Simulation summary

With r2SCAN meta-GGA, we obtain for lanthanum rhodium arsenide (LaRhAs) (space group I4_1md) an energy above hull (E_hull) of 0.0 meV atom⁻¹, an atomization energy per atom of 5.37 eV atom⁻¹, a Fermi-level density of states of 0.50 per eV per atom, a γ_band of 3.51 mJ/(mol K²) and a density of 7.96 g/cm3.
With r2SCAN meta-GGA, we obtain for platinum gallium silicide (Pt6GaSi) (space group I-42m) an energy above hull (E_hull) of 44 meV atom⁻¹, an atomization energy per atom of 5.70 eV atom⁻¹, a Fermi-level density of states of 0.54 per eV per atom, a γ_band of 10.16 mJ/(mol K²), a density of 17.7 g/cm3 and a ΔH_f (incl. SOC) of -0.463 eV atom⁻¹.
With r2SCAN meta-GGA, we obtain for Ce2PrTbN4 (space group P2/m) an energy above hull (E_hull) of 14 meV atom⁻¹, a Fermi-level density of states of 0.48 per eV per atom, a γ_band of 9.04 mJ/(mol K²), a density of 8.12 g/cm3 and a total magnetic moment without the 4f contributions of Pr and Tb of 0.00 μB per formula unit.
Calculations on Sc8CS4 (space group R-3m) with r2SCAN meta-GGA yield an energy above hull (E_hull) of 34 meV atom⁻¹, an atomization energy per atom of 5.42 eV atom⁻¹, a Fermi-level density of states of 0.43 per eV per atom, a γ_band of 13.1 mJ/(mol K²) and a density of 3.36 g/cm3.
Calculations on the Sr-Pt-Ga compound SrPt3Ga6 (space group P2_1/m) with r2SCAN meta-GGA yield an energy above hull (E_hull) of 48 meV atom⁻¹, an atomization energy per atom of 4.27 eV atom⁻¹, a Fermi-level density of states of 0.40 per eV per atom, a γ_band of 9.5 mJ/(mol K²), a density of 9.47 g/cm3 and a ΔH_f (incl. SOC) of -0.669 eV atom⁻¹.
With r2SCAN meta-GGA, we obtain for yttrium copper antimonide (YCu2Sb2) (space group Cmcm) an energy above hull (E_hull) of 35 meV atom⁻¹, an atomization energy per atom of 3.93 eV atom⁻¹, a Fermi-level density of states of 0.23 per eV per atom, a γ_band of 2.75 mJ/(mol K²), a density of 7.42 g/cm3 and a ΔH_f (incl. SOC) of -0.525 eV atom⁻¹.
With r2SCAN meta-GGA, we obtain for CaLa8Ir4 (space group C2/m) an energy above hull (E_hull) of 8 meV atom⁻¹, an atomization energy per atom of 5.39 eV atom⁻¹, a Fermi-level density of states of 0.78 per eV per atom, a γ_band of 23.9 mJ/(mol K²), a density of 6.97 g/cm3 and a ΔH_f (incl. SOC) of -0.598 eV atom⁻¹.
Calculations on calcium lanthanum selenide (CaLa4Se5) (space group I4/m) with r²SCAN+rVV10 yield an energy above hull (E_hull) of 26 meV atom⁻¹, an atomization energy per atom of 5.52 eV atom⁻¹, a Fermi-level density of states of 0.48 per eV per atom, a γ_band of 11.4 mJ/(mol K²) and a density of 5.95 g/cm3.
With r2SCAN meta-GGA, we obtain for strontium cobalt copper nitride (Sr2CoCuN) (space group P4/mmm) an energy above hull (E_hull) of 105 meV atom⁻¹, an atomization energy per atom of 3.71 eV atom⁻¹, a Fermi-level density of states of 0.45 per eV per atom, a γ_band of 5.30 mJ/(mol K²) and a density of 5.07 g/cm3.
Calculations on Zr3NiN (space group Cmcm) with r2SCAN meta-GGA yield an energy above hull (E_hull) of 0.0 meV atom⁻¹, an atomization energy per atom of 6.35 eV atom⁻¹, a Fermi-level density of states of 0.47 per eV per atom, a γ_band of 5.55 mJ/(mol K²) and a density of 7.12 g/cm3.
Calculations on hafnium titanium carbide (HfTi3C4) (space group Pm-3m) with r2SCAN meta-GGA yield an energy above hull (E_hull) of 54 meV atom⁻¹, an atomization energy per atom of 7.31 eV atom⁻¹, a Fermi-level density of states of 0.11 per eV per atom, a γ_band of 2.16 mJ/(mol K²), a density of 7.12 g/cm3 and a ΔH_f (incl. SOC) of -0.955 eV atom⁻¹.
Calculations on Ba2Ga5Ge3 (space group Ibam) with r2SCAN meta-GGA yield an energy above hull (E_hull) of 66 meV atom⁻¹, an atomization energy per atom of 3.42 eV atom⁻¹, a Fermi-level density of states of 0.28 per eV per atom, a γ_band of 6.6 mJ/(mol K²) and a density of 6.11 g/cm3.